First-principles data

With DFT-r2SCAN, we obtain for Zr3Cu (P4/mmm, No. 123) (at 300 K) (remark: metallic, and in good metals electrons carry most of the heat; the lattice part leaves out scattering by electrons, so may be too high) a carrier thermal conductivity at room temperature according to the Wiedemann–Franz law of 16 W/m-K, a phonon thermal conductivity along the a axis of 3.7 W/m-K, a κ_lat (b axis) of 3.7 W/m-K and a c-axis phonon thermal conductivity kph of 2.7 W/m-K. Calculations on PdAl4Si (I41/amd) with DFT-r2SCAN (remark: metallic, and in good metals electrons carry most of the heat) yield a carrier thermal conductivity at room temperature according to the Wiedemann–Franz law of 31 W/m-K, a Pugh's ductility index (B/G) of 2.17, a longitudinal sound velocity of 6.53 km/s, a transverse speed of sound of 3.49 km/s, a Debye velocity of 3.89 km/s, a Debye characteristic temperature of 448 K and a theoretical minimum κL of 1.1 W/m-K.